Calculated properties

1. LiTi4N4 (I4/m, No. 87): r2SCAN cell volume V 189.4 Å³, number of formula units Z 2, volume per atom 10.52 Å³
2. LaTaTcO6 (P1, No. 1): r2SCAN cell volume V (Z = 1) 120.1 Å³, volume per atom 13.34 Å³
3. InGa2AlP4 (P-4m2, No. 115): SCAN cell volume V 173.3 Å³, number of formula units Z 1
4. K8LiTe (P-3m1): r2SCAN cell volume V 1266 Å³, number of atoms in the cell 20, volume per atom 63.28 Å³